According to r²SCAN+rVV10, H₃O₄SF (Pnma, No. 62) has an E_above_hull of 0.0 meV per atom, a crystal binding energy relative to isolated atoms of 3.84 eV atom⁻¹ and a calculated density of 2.23 g/cc. At the DFT-r2SCAN level, NbSbO5 (C2/c) shows a r.m.s. amplitude of vibration of oxygen parallel to the a axis at 298 K of 0.088 Å, an rms displacement of O along the b axis at 298 K of 0.084 Å and a r.m.s. amplitude of thermal vibration of O along the c-axis at T = 298 K of 0.104 Å. According to DFT-r2SCAN, InPd₈Ge₂ (Immm, No. 71) has an average interband ε₂ between 800 and 2500 nm of 38. According to DFT-r2SCAN, PbAgO₂ (R3̄m, No. 166) has a spectral width of the transparent region above the lowest plasmon frequency of 0.55 eV, an energy width of the hyperbolic regime of 0.18 eV, a C* (CIE L*C*h) of 1, a CIELAB lightness of 53, an a* (CIE 1976 L*a*b*) of 0.00 and a colour coordinate b* of -1. According to DFT-r2SCAN, ordered Mo₀.₅W₀.₅O₃ (Cmm2, No. 35) (remark: doubtful: the cell and its end members may not have kept one structure) has a WO₃–MoO₃ mixing energy (P4̄21m endmembers as reference) of 4.247 meV per atom. According to r²SCAN with spin–orbit coupling, CB electrons in β-cadmium uranate (remark: The electrons are so heavy that they may hop rather than move in bands, which the calculation assumes) has a peak τ-scaled power factor σS²/τ at 300 K of 11 ×10¹⁰ W/(m K² s), a peak τ-scaled power factor σS²/τ at 600 K of 10 ×10¹⁰ W/(m K² s) and a peak τ-scaled power factor σS²/τ at 900 K of 8.5 ×10¹⁰ W/(m K² s). According to DFT-r2SCAN, UAc₂As₂N₂ (C2/m, No. 12) has a mean atomic volume of 23 A^3/atom. At the DFT-r2SCAN level, MgSr₂Ge₂N₂ (P2₁/m, No. 11) shows a mean atomic volume of 20 A^3/atom. At the DFT-PBEsol level, Zr₄CN₃ (Cmmm, No. 65) shows a ΔE_f of -1.7 eV atom⁻¹. According to r²SCAN+rVV10, NpCa₂K₃Se₆ (C2/m, No. 12) has a hole effective mass along [100] of 2.1 m_0 and a hole effective mass along b of 22 m_0. At the DFT-HSE06 level, Bi₄Ga₄CdSe (R3m, No. 160) (4 GPa) shows a calculated energy band gap of 0.0 eV. According to r²SCAN+rVV10, Te₂SO₇ (Pmn2₁, No. 31) has a calculated minimum direct energy gap of 3.72 eV and a calculated E_gap with SO coupling of 3.51 eV. At the r²SCAN+U+rVV10 level, tungsten tetrachloride (P1̄, No. 2) (calculated at 300 K) shows a volumetric heat capacity at constant volume of 1.55 MJ/(m³ K). At the DFT-r2SCAN level, Zn₈Pt₄Sr (I4/mmm, No. 139) shows an elastic stiffness C11 of 204 GPa, an elastic stiffness C12 of 62.0 GPa, an elastic stiffness C13 of 77.1 GPa, an elastic stiffness C33 of 261 GPa, an elastic stiffness C44 of 36.4 GPa and an elastic stiffness C66 of 21.8 GPa. According to DFT (LDA), the ULi₂N₂ (112̄0) surface (P3̄m1, No. 164) (8.6 Å slab) (remark: doubtful: it includes the strain energy of another functional's geometry) has a surface energy γ of 1.5 J/m². According to r²SCAN with HSE06 band edges, an Au vacancy defect in KAuI₄O₁₂ (C2, No. 5) (remark: further charges may be stable) has an ε(3+/+) − E_v of 0.89 eV, an E_c − ε(3+/+) of 2.85 eV, an ε(+/−) − E_v of 1.98 eV, an E_c − ε(+/−) of 1.75 eV, an ε(−/3−) − E_v of 2.45 eV and an E_c − ε(−/3−) of 1.29 eV.